DFT results

We ran r2SCAN+D4 on Hg₂Se (#63) and found that its conventional cell volume (12 atoms) is 332.3 Å³.

We ran r2SCAN+rVV10 on CsScCl₃ (#194) and found that its conventional cell volume is 277.5 Å³ and its number of formula units Z is 2.

When GdNiPd₃In (#160) is calculated with r²SCAN, the conventional cell volume (hexagonal axes, 18 atoms) is 309.7 Å³ and the volume per atom is 17.21 Å³.

When SrLaCu2Ge12 (I4/mmm) is calculated with GGA-PBEsol, the conventional cell volume is 641.1 Å³, the number of formula units Z is 2 and the volume per atom is 20.04 Å³.